Computed values

formula  space group  functional  remark  ratio of a-axis electrical conductivity to relaxation time at room temperature without doping [×10¹⁸ per Ω m s]  ratio of a-axis electrical conductivity to relaxation time at 600 K without doping [×10¹⁸ per Ω m s]  ratio of a-axis electrical conductivity to relaxation time at 900 K without doping [×10¹⁸ per Ω m s]  b-axis electrical conductivity per relaxation time σ/τ of the undoped material at room temperature [×10¹⁸ per Ω m s]  b-axis electrical conductivity per relaxation time σ/τ of the undoped material at 600 K [×10¹⁸ per Ω m s]  b-axis electrical conductivity per relaxation time σ/τ of the undoped material at 900 K [×10¹⁸ per Ω m s]
Ba2Pb  Pnma  r2SCAN + SOC  The undoped crystal's own electrons and holes change the coefficient by 10 μV/K or more up to 10¹⁸ per cm³ at 300 K, up to 10¹⁹ at 600 K and up to 10²⁰ at 900 K, and the second set's often at heavier doping and lower temperature too. Those values, of which some even have their sign reversed, hang on the gap, and on giving electrons and holes the same relaxation time. r2SCAN usually makes a gap too narrow  0.027  0.37  1.3  0.11  1.3  3.4